Simulation summary

According to r2SCAN, YNi2SiP [I4mm] (remark: without LO-TO splitting) has a top zone-centre optical mode of 404 cm-1.

At the MACE-MPA-0 (machine-learned potential) level, Hf2LaBaO6 [P4/mmm] (remark: without LO-TO splitting) shows a top zone-centre optical mode of 619 cm-1.

According to HSE06, CaPb2SbBr2Cl [P4/mmm] (remark: without LO-TO splitting) has a top zone-centre optical mode of 193 cm-1.

According to PET-MAD-S 1.6+D3(BJ) (machine-learned potential), ordered In0.25Al0.75Sb0.5As0.5 [Cm] (under biaxial strain of -0.8% in the (010) plane) (remark: without LO-TO splitting) has a top zone-centre optical mode of 367 cm-1.

According to MACE-MPA-0 (machine-learned potential), PdHf4 [I4/mmm] (remark: without LO-TO splitting) has a top zone-centre optical mode of 143 cm-1.

At the PBEsol level, Al2ZnPdSr [I4mm] (remark: without LO-TO splitting) shows a top zone-centre optical mode of 281 cm-1.

At the r2SCAN level, SnPtS [Pca2_1] (remark: without LO-TO splitting) shows a top zone-centre optical mode of 330 cm-1.

According to r2SCAN+rVV10, In4MnMgSe8 [R3m] (remark: without LO-TO splitting) has a top zone-centre optical mode of 283 cm-1.

At the MACE-MPA-0 (machine-learned potential) level, Ni2Co6Ru [Immm] (remark: without LO-TO splitting) shows a top zone-centre optical mode of 243 cm-1.

At the r2SCAN level, Zn13Ca [Fm-3c] (remark: without LO-TO splitting) shows a top zone-centre optical mode of 235 cm-1.

According to PBEsol, B6P (boron subphosphide) [R-3m] (remark: without LO-TO splitting) has a top zone-centre optical mode of 1059 cm-1.

At the r2SCAN level, TiCdCu2S4 [I-42m] (uniaxial strain ε = -1% along [100]) (remark: without LO-TO splitting) shows a top zone-centre optical mode of 412 cm-1.